Simulation summary

HfNbMo2 [#225]
functional: r²SCAN
free-carrier plasma energy without interband screening: 8.02 eV
lowest plasmon energy: 11.28 eV
−ε_1/ε_2 at 633 nm: 0.24
solar energy absorption of an opaque layer: 31 %
visible transmittance T_vis at a film thickness of 10 nm: 27 %
mean interband ε″ (800–2500 nm): 32

Mg3Au [#165]
functional: r²SCAN
free-carrier plasma energy without interband screening: 5.41 eV
smallest principal Drude plasma energy ħω_p: 4.64 eV
−ε_1/ε_2 at 633 nm: 0.65
solar energy absorption of an opaque layer: 28 %
visible transmittance T_vis at a film thickness of 10 nm: 18 %
mean interband ε″ (800–2500 nm): 35

TaNbP [#62]
functional: r²SCAN
free-carrier plasma energy without interband screening: 4.22 eV
smallest principal Drude plasma energy ħω_p: 3.81 eV
lowest plasmon energy: 21.67 eV
−ε_1/ε_2 at 633 nm: 0.02
solar energy absorption of an opaque layer: 38 %
visible transmittance T_vis at a film thickness of 10 nm: 20 %

Ca2Pd3Ge4Si [#115]
functional: r²SCAN
free-carrier plasma energy without interband screening: 4.38 eV
smallest principal Drude plasma energy ħω_p: 3.03 eV
lowest plasmon energy: 14.46 eV
−ε_1/ε_2 at 633 nm: 0.17
solar energy absorption of an opaque layer: 42 %
visible transmittance T_vis at a film thickness of 10 nm: 33 %

LaAg2Al2 [P4/nmm]
functional: r²SCAN
free-carrier plasma energy without interband screening: 4.73 eV
smallest principal Drude plasma energy ħω_p: 4.00 eV
lowest plasmon energy: 11.82 eV
−ε_1/ε_2 at 633 nm: 0.17
solar energy absorption of an opaque layer: 38 %
visible transmittance T_vis at a film thickness of 10 nm: 31 %

HfRu2Zn [#123]
functional: r²SCAN
free-carrier plasma energy without interband screening: 5.68 eV
smallest principal Drude plasma energy ħω_p: 5.36 eV
lowest plasmon energy: 13.38 eV
solar energy absorption of an opaque layer: 43 %
visible transmittance T_vis at a film thickness of 10 nm: 29 %
width of the photon-energy range with hyperbolic dispersion: 0.00 eV

ScCu2Ge2 [#139]
functional: r²SCAN
free-carrier plasma energy without interband screening: 4.33 eV
smallest principal Drude plasma energy ħω_p: 3.87 eV
lowest plasmon energy: 16.53 eV
−ε_1/ε_2 at 633 nm: 0.06
solar energy absorption of an opaque layer: 44 %
visible transmittance T_vis at a film thickness of 10 nm: 25 %

SiTeSe [#12]
functional: r2SCAN+rVV10
free-carrier plasma energy without interband screening: 3.79 eV
smallest principal Drude plasma energy ħω_p: 0.41 eV
lowest plasmon energy: 2.47 eV
above-plasmon transparency window width: 0.00 eV
solar energy absorption of an opaque layer: 61 %

ScCo2SiC [Cmcm]
functional: r²SCAN
free-carrier plasma energy without interband screening: 3.11 eV
smallest principal Drude plasma energy ħω_p: 2.77 eV
lowest plasmon energy: 9.07 eV
solar energy absorption of an opaque layer: 49 %
visible transmittance T_vis at a film thickness of 10 nm: 24 %
width of the photon-energy range with hyperbolic dispersion: 0.00 eV

Au2InTe4 [#141]
functional: r2SCAN+rVV10
free-carrier plasma energy without interband screening: 3.14 eV
smallest principal Drude plasma energy ħω_p: 1.26 eV
lowest plasmon energy: 0.88 eV
above-plasmon transparency window width: 0.00 eV
solar energy absorption of an opaque layer: 56 %
visible transmittance T_vis at a film thickness of 10 nm: 29 %

Mg3Rh3Sn [R-3m]
functional: r²SCAN
free-carrier plasma energy without interband screening: 3.59 eV
smallest principal Drude plasma energy ħω_p: 3.29 eV
lowest plasmon energy: 15.74 eV
−ε_1/ε_2 at 633 nm: 0.11
solar energy absorption of an opaque layer: 42 %
visible transmittance T_vis at a film thickness of 10 nm: 21 %

HfPt4Al3 [R-3m]
functional: r²SCAN
free-carrier plasma energy without interband screening: 4.91 eV
smallest principal Drude plasma energy ħω_p: 4.28 eV
lowest plasmon energy: 20.46 eV
−ε_1/ε_2 at 633 nm: 0.56
solar energy absorption of an opaque layer: 37 %
visible transmittance T_vis at a film thickness of 10 nm: 29 %

LaPd4Sb2 [P42/mnm]
functional: r²SCAN
free-carrier plasma energy without interband screening: 3.52 eV
smallest principal Drude plasma energy ħω_p: 2.84 eV
lowest plasmon energy: 12.83 eV
−ε_1/ε_2 at 633 nm: 0.16
solar energy absorption of an opaque layer: 44 %
visible transmittance T_vis at a film thickness of 10 nm: 30 %

Y3AgAl3Sn2 [P-62m]
functional: r²SCAN
free-carrier plasma energy without interband screening: 3.44 eV
smallest principal Drude plasma energy ħω_p: 2.90 eV
lowest plasmon energy: 14.07 eV
−ε_1/ε_2 at 633 nm: 0.00
solar energy absorption of an opaque layer: 44 %
visible transmittance T_vis at a film thickness of 10 nm: 20 %

Y6Zn5Ge [#65]
functional: r²SCAN
free-carrier plasma energy without interband screening: 2.75 eV
smallest principal Drude plasma energy ħω_p: 2.33 eV
lowest plasmon energy: 13.19 eV
solar energy absorption of an opaque layer: 46 %
visible transmittance T_vis at a film thickness of 10 nm: 22 %
width of the photon-energy range with hyperbolic dispersion: 0.00 eV

Rh7Ge [#225]
functional: r²SCAN
free-carrier plasma energy without interband screening: 6.51 eV
lowest plasmon energy: 21.68 eV
−ε_1/ε_2 at 633 nm: 0.85
solar energy absorption of an opaque layer: 23 %
visible transmittance T_vis at a film thickness of 10 nm: 14 %
mean interband ε″ (800–2500 nm): 75

Zr6ZnN [#2]
functional: r²SCAN
free-carrier plasma energy without interband screening: 2.57 eV
smallest principal Drude plasma energy ħω_p: 2.11 eV
lowest plasmon energy: 15.62 eV
solar energy absorption of an opaque layer: 42 %
visible transmittance T_vis at a film thickness of 10 nm: 21 %
width of the photon-energy range with hyperbolic dispersion: 0.00 eV

Ca3Pt2Si4 [C2/m]
functional: r²SCAN
free-carrier plasma energy without interband screening: 4.11 eV
smallest principal Drude plasma energy ħω_p: 1.44 eV
lowest plasmon energy: 14.59 eV
solar energy absorption of an opaque layer: 51 %
visible transmittance T_vis at a film thickness of 10 nm: 37 %
width of the photon-energy range with hyperbolic dispersion: 0.79 eV

YPtZn [#63]
functional: r²SCAN
free-carrier plasma energy without interband screening: 5.01 eV
smallest principal Drude plasma energy ħω_p: 3.86 eV
lowest plasmon energy: 12.56 eV
−ε_1/ε_2 at 633 nm: 0.42
solar energy absorption of an opaque layer: 40 %
visible transmittance T_vis at a film thickness of 10 nm: 37 %

In5Ga2Bi2 [#64]
functional: r2SCAN+rVV10
free-carrier plasma energy without interband screening: 5.05 eV
smallest principal Drude plasma energy ħω_p: 4.64 eV
lowest plasmon energy: 12.07 eV
−ε_1/ε_2 at 633 nm: 1.1
solar energy absorption of an opaque layer: 18 %
visible transmittance T_vis at a film thickness of 10 nm: 13 %

Pt3GeBi2 [#63]
functional: r²SCAN
free-carrier plasma energy without interband screening: 4.31 eV
smallest principal Drude plasma energy ħω_p: 4.22 eV
lowest plasmon energy: 14.85 eV
−ε_1/ε_2 at 633 nm: 0.67
solar energy absorption of an opaque layer: 31 %
visible transmittance T_vis at a film thickness of 10 nm: 24 %

TiNb14Sn [#123]
functional: r²SCAN
free-carrier plasma energy without interband screening: 5.06 eV
lowest plasmon energy: 11.07 eV
−ε_1/ε_2 at 633 nm: 0.40
solar energy absorption of an opaque layer: 33 %
visible transmittance T_vis at a film thickness of 10 nm: 23 %
width of the photon-energy range with hyperbolic dispersion: 0.00 eV

YIr2GeSi [#129]
functional: r²SCAN
free-carrier plasma energy without interband screening: 4.02 eV
smallest principal Drude plasma energy ħω_p: 2.12 eV
lowest plasmon energy: 19.38 eV
−ε_1/ε_2 at 633 nm: 0.20
solar energy absorption of an opaque layer: 45 %
visible transmittance T_vis at a film thickness of 10 nm: 30 %

ScNi5Ge2 [#71]
functional: r²SCAN
free-carrier plasma energy without interband screening: 3.11 eV
smallest principal Drude plasma energy ħω_p: 2.91 eV
lowest plasmon energy: 17.37 eV
−ε_1/ε_2 at 633 nm: 0.45
solar energy absorption of an opaque layer: 39 %
visible transmittance T_vis at a film thickness of 10 nm: 30 %